{"formula": "NdScO3", "sg": "Pnma", "xc": "PBE0", "volume of the unit cell (20 atoms) [Å³]": 258.2}
{"formula": "Hf6Hg4C5", "sg": "C2/m, monoclinic", "xc": "r2SCAN", "volume of the unit cell [Å³]": 495.0, "number of atoms in the cell": 30}
{"formula": "HfIrAg2", "sg": "P4/mmm", "xc": "PBEsol", "volume of the unit cell [Å³]": 67.02, "number of atoms in the cell": 4, "volume per atom [Å³]": 16.75}
{"formula": "NiPt", "sg": "R-3m, rhombohedral", "xc": "SevenNet-0 (machine-learned potential)", "volume of the unit cell (hexagonal axes, Z = 3) [Å³]": 81.01, "volume per atom [Å³]": 13.50}
{"formula": "Cs2NaGdF6", "sg": "Fm-3m", "xc": "PBE", "volume of the unit cell (40 atoms) [Å³]": 796.0}
{"formula": "Ra5Cl2F8", "sg": "P3m1, trigonal", "xc": "r2SCAN", "volume of the unit cell (Z = 1) [Å³]": 330.2}
{"formula": "NaInBr4", "sg": "P3m1, trigonal", "xc": "r2SCAN+D4", "volume of the unit cell [Å³]": 165.5, "number of formula units Z": 1}
{"formula": "Pd5TlAs", "sg": "P4/mmm", "xc": "r2SCAN", "volume of the unit cell (7 atoms) [Å³]": 115.6}
{"formula": "Ga4P2AsSb", "sg": "P3m1, trigonal", "xc": "PBEsol+D3", "volume of the unit cell (8 atoms) [Å³]": 181.7}
{"formula": "HgZn2Cd2STe4", "sg": "C2, monoclinic", "xc": "r2SCAN", "volume of the unit cell (20 atoms) [Å³]": 604.2}
{"formula": "Y2TiO3(O2)2", "sg": "Cmc21, orthorhombic", "xc": "r2SCAN+rVV10", "volume of the unit cell [Å³]": 486.0, "number of formula units Z": 4}
{"formula": "NaLaIn2I6", "sg": "R3", "xc": "optPBE-vdW", "volume of the unit cell (hexagonal axes) [Å³]": 1376, "number of atoms in the cell": 30, "volume per atom [Å³]": 45.85}